Simulation summary

r2SCAN run on Sr₂AlO₃F [#129], at 600 K finished: lattice thermal conductivity (κ_l) along [100] = 4.5 W/(m K), κ_L along b = 4.5 W/(m K), lattice thermal conductivity κ_l in the c direction = 1.6 W/(m K)